At the DFT (r2SCAN) level, RuPdIn₂ in P4/mmm shows an energy above hull of 68 meV/atom, a cohesive energy of 4.12 eV/atom, a states at Fermi level of 0.24 per eV per atom, an unenhanced Sommerfeld coefficient of 2.32 mJ/(mol K²) and a density of 10.76 g/cm³.
According to r2SCAN+rVV10, VSiTe₃ in P-1 has an energy above hull of 25 meV/atom, a cohesive energy of 3.79 eV/atom, a states at Fermi level of 0.31 per eV per atom, an unenhanced Sommerfeld coefficient of 3.65 mJ/(mol K²), a density of 5.56 g/cm³ and a formation energy with spin-orbit coupling of -0.333 eV/atom.
At the DFT (r2SCAN) level, NbWSi4 in C2/m shows an energy above hull of 49 meV/atom, a cohesive energy of 5.89 eV/atom, a states at Fermi level of 0.25 per eV per atom, an unenhanced Sommerfeld coefficient of 3.48 mJ/(mol K²), a density of 7.69 g/cm³ and a formation energy with spin-orbit coupling of -0.363 eV/atom.
According to DFT (r2SCAN), LaZrNi₄Ga₂ in P-6m2 has an energy above hull of 47 meV/atom, a cohesive energy of 4.75 eV/atom, a states at Fermi level of 0.75 per eV per atom, an unenhanced Sommerfeld coefficient of 14.08 mJ/(mol K²) and a density of 7.78 g/cm³.
At the DFT (r2SCAN) level, BaAgAu₂Zn₂ in P-3m1 shows an energy above hull of 21 meV/atom, a cohesive energy of 2.89 eV/atom, a states at Fermi level of 0.29 per eV per atom, an unenhanced Sommerfeld coefficient of 4.08 mJ/(mol K²), a density of 9.65 g/cm³ and a formation energy with spin-orbit coupling of -0.451 eV/atom.
At the DFT (r2SCAN) level, VNi₁₄Al in P4/mmm shows an energy above hull of 34 meV/atom, a cohesive energy of 4.73 eV/atom, a states at Fermi level of 1.08 per eV per atom, an unenhanced Sommerfeld coefficient of 40.8 mJ/(mol K²) and a density of 8.70 g/cm³.
At the DFT (r2SCAN) level, Sc₂Ni₂Zn₃ in C2/m shows an energy above hull of 0.0 meV/atom, a cohesive energy of 3.56 eV/atom, a states at Fermi level of 0.51 per eV per atom, an unenhanced Sommerfeld coefficient of 8.47 mJ/(mol K²) and a density of 6.33 g/cm³.
According to DFT (r2SCAN), YScAl in I4mm has an energy above hull of 84 meV/atom, a cohesive energy of 4.18 eV/atom, a states at Fermi level of 0.77 per eV per atom, an unenhanced Sommerfeld coefficient of 5.49 mJ/(mol K²) and a density of 3.70 g/cm³.